Calculated properties

- MgRu2O5 in P-1: DFT-r2SCAN theoretical Eg 0.2 eV
- La2CoAg in P21/m, -1.5% uniaxial strain along [010]: DFT-r2SCAN maximum first-shell bond length around lanthanum 2.949 angstrom